Compound; Space group; Method; Volume of the unit cell (Z = 4) [Å³]
PdPbGe; No. 198; r²SCAN; 270.0